Computed values

When InAgGeSe4 (space group #82) is calculated with WC, the unit cell volume (14 atoms) is 362.1 Å³.
We ran r2SCAN on Ga4Pd2Mg3 (space group #12) and found that its unit cell volume is 304.0 Å³ and its number of atoms in the cell is 18.
We ran r2SCAN on Pd3Se2 (space group #155) and found that its unit cell volume (hexagonal axes, Z = 3) is 283.6 Å³.
When SnInCuTe4 (space group #82) is calculated with MACE-MPA-0 (machine-learned potential), the unit cell volume is 474.0 Å³ and the number of formula units Z is 2.
When In2BrCl2 (space group #123) is calculated with r²SCAN+rVV10, the unit cell volume is 156.8 Å³ and the number of formula units Z is 1.
When GdLiK2H6 (space group #225) is calculated with r²SCAN+rVV10, the unit cell volume is 624.0 Å³, the number of atoms in the cell is 40 and the volume per atom is 15.60 Å³.
We ran r²SCAN+rVV10 on TiK2Br4F2 (space group #12) and found that its unit cell volume (18 atoms) is 450.7 Å³.
When SnC7 (space group #215) is calculated with PBE, the unit cell volume is 65.20 Å³ and the number of formula units Z is 1.
We ran r²SCAN+rVV10 on C38H30Cl2O2P2Ru (space group #2) and found that its unit cell volume (Z = 1) is 798.8 Å³ and its volume per atom is 10.65 Å³.
We ran PBEsol on SnHg2Cu4GeO8 (space group #38) and found that its unit cell volume is 421.2 Å³ and its number of formula units Z is 2.
When Sr4BaO5 (space group #12) is calculated with PBEsol, the unit cell volume is 351.4 Å³, the number of formula units Z is 2 and the volume per atom is 17.57 Å³.
When Ga2B5N6P (space group #160) is calculated with HSE12s, the unit cell volume (hexagonal axes) is 340.3 Å³ and the number of atoms in the cell is 42.
When In3AsSeS (space group #5) is calculated with PET-MAD-S 1.6 (machine-learned potential), the unit cell volume (12 atoms) is 281.6 Å³.
We ran r2SCAN on In2ZnLi2 (space group #141) and found that its unit cell volume (20 atoms) is 401.4 Å³ and its volume per atom is 20.07 Å³.
When CoFe3 (space group #221) is calculated with EAM (force field), the unit cell volume (Z = 1) is 46.44 Å³.
When Cs3BiSbCl9 (space group P3m1) is calculated with PBEsol, the unit cell volume (14 atoms) is 465.1 Å³.
We ran r²SCAN+rVV10 on AcAlCl6 (space group #11) and found that its unit cell volume (16 atoms) is 512.0 Å³.
We ran r²SCAN+D4 on C16H20B2N2 (space group #2) and found that its unit cell volume is 354.8 Å³ and its number of formula units Z is 1.
When VWGe4 (space group P4/mmm) is calculated with PBEsol, the unit cell volume is 87.48 Å³ and the number of atoms in the cell is 6.
When SrGe2I6 (space group #12) is calculated with rVV10, the unit cell volume is 712.9 Å³ and the number of formula units Z is 2.
We ran HSE06 on Sc4Si5Ge3 (space group #8) and found that its unit cell volume is 413.9 Å³ and its number of formula units Z is 2.
We ran r²SCAN+rVV10 on lanthanum monotelluride (space group #194) and found that its unit cell volume (4 atoms) is 138.2 Å³.
When AlGa4As5 (space group #44) is calculated with PET-MAD-S 1.6 (machine-learned potential), the unit cell volume is 456.6 Å³ and the number of formula units Z is 2.
When quartz (silica) (space group #154) is calculated with PET-OMat-S+D3(BJ) (machine-learned potential), the unit cell volume (Z = 3) is 113.8 Å³.